Simulation summary

Compound; Functional; Result
In0.375Al0.625N/In0.375Ga0.625N grown on In0.375Ga0.625N(0001); HSE06 + SOC; "theoretical bandgap of In0.375Al0.625N 2.794 eV; theoretical bandgap of In0.375Ga0.625N 1.870 eV"
In0.3125Al0.6875N/GaN grown on In0.3125Al0.6875N(10−10); HSE06 + SOC; "theoretical bandgap of In0.3125Al0.6875N 2.994 eV; theoretical bandgap of GaN 3.043 eV"